First-principles data

Q: What does r2SCAN shifted to the HSE06 gap give for Sr2NF [Fd-3m]?
A: The direct absorption at 589 nm is 0.00 per μm and the efficiency of an ideal solar cell 0.5 μm thick by direct absorption is 11.1 %.

Task: estimate the r2SCAN+rVV10 shifted to the HSE06 gap result for SnI4 [P-43m].
Answer: direct absorption at 589 nm 2.8 per μm and efficiency of an ideal solar cell 0.5 μm thick by direct absorption 26.4 %

Q: What does r2SCAN+rVV10 shifted to the HSE06 gap give for Bi4Ca12PN3 [Im-3m]?
A: The direct absorption at 589 nm is 15 per μm and the efficiency of an ideal solar cell 0.5 μm thick by direct absorption is 29.3 %.

Q: What does r2SCAN shifted to the HSE06 gap give for Np3GdK4O12 [Im-3m]?
A: The direct absorption at 589 nm is 0.00 per μm.

Task: estimate the r2SCAN shifted to the HSE06 gap result for Ba4Pu3MoO12 [Im-3m].
Answer: direct absorption at 589 nm 17 per μm and efficiency of an ideal solar cell 0.5 μm thick by direct absorption 24.6 %

Q: What does r2SCAN shifted to the HSE06 gap give for Cr4InNiSe8 [F-43m]?
A: The direct absorption at 589 nm is 21 per μm and the efficiency of an ideal solar cell 0.5 μm thick by direct absorption is 29.7 %.

Task: estimate the r2SCAN+rVV10 shifted to the HSE06 gap result for NbRb3Se4 [I-43m].
Answer: direct absorption at 589 nm 0.00 per μm and efficiency of an ideal solar cell 0.5 μm thick by direct absorption 10.3 %

Q: What does r2SCAN shifted to the HSE06 gap give for SnFeMo [F-43m]?
A: The direct absorption at 589 nm is 89 per μm and the efficiency of an ideal solar cell 0.5 μm thick by direct absorption is 10.7 %.

Task: estimate the r2SCAN+rVV10 shifted to the HSE06 gap result for double perovskite CuBiCs2Cl6.
Answer: direct absorption at 589 nm 0.00 per μm and efficiency of an ideal solar cell 0.5 μm thick by direct absorption 1.7 %

Q: What does r2SCAN shifted to the HSE06 gap+SOC give for Bi2Mg6AsN [Fm-3m]?
A: The direct absorption at 589 nm is 31 per μm and the efficiency of an ideal solar cell 0.5 μm thick by direct absorption is 8.3 %.